First-principles data

[r²SCAN+rVV10] rhombohedral K2PbGeCl6 (R3): formation energy per atom = -1.62 eV per atom
[DFT (r2SCAN)] Ni2Pt2Cu (Immm): cell volume per atom = 12.9 Å³ per atom